| Crystal | Symmetry | Method | Unit cell volume (Z = 2) [Å³] |
|---|---|---|---|
| BaSrZn | No. 123 | r²SCAN | 244.3 |